* Cu1 K1 Pu1 S1 Se2 (space group P2₁/m, monoclinic): r2SCAN+rVV10 volume of the unit cell (Z = 2) 311.9 Å³